Simulation summary

HSE12 run on rhombohedral ordered Ba₀.₅Sr₀.₅Cl₂ in R3̄m finished: bulk modulus = 34 GPa
r2SCAN meta-GGA run on monoclinic Sr₄Au₅Zn₂ in P2/m finished: states at Fermi level with spin-orbit coupling = 0.44 per eV per atom
r2SCAN meta-GGA run on orthorhombic LaAu₁₀Bi in Pmmm finished: calculated band gap with spin-orbit coupling = 0.00 eV
HSE06 hybrid DFT run on a-La₁₈.₁₈O₆₃.₆₄Si₁₈.₁₈, C_O, averaged over sites (remark: this method failed its lab check; a learned potential made the glass) finished: effective correlation energy U (charge +1) = 0.59 eV, effective correlation energy U (charge 0) = 0.27 eV, effective correlation energy U (charge -1) = 0.37 eV
r2SCAN meta-GGA run on hexagonal Lu₂CTe in P6₃/mmc finished: calculated band gap with spin-orbit coupling = 0.00 eV
r2SCAN+rVV10 run on a-Sb₄₉S₃₂Ge₁₉ (remark: a learned potential made the glass) finished: density = 4.92 g/cm³
r2SCAN+U run on rhombohedral BiIn₂CrO₆ in R3 finished: mean Bader charge (Bi) = 1.93 e, mean Bader charge (In) = 1.93 e, mean Bader charge (Cr) = 1.88 e, mean Bader charge (O) = -1.28 e
r2SCAN meta-GGA run on tetragonal SrMgCuGe₂ in I4̄m2 finished: formation energy = -0.45 eV per atom